formula & space group & theory & energy above hull [meV/atom] & cohesive energy [eV/atom] & density [g/cm³] & formation energy with spin-orbit coupling [eV/atom] \\
\hline
SnSi7N10 & Pc & r2SCAN & 101 & 5.72 & 3.53 & -1.062 \\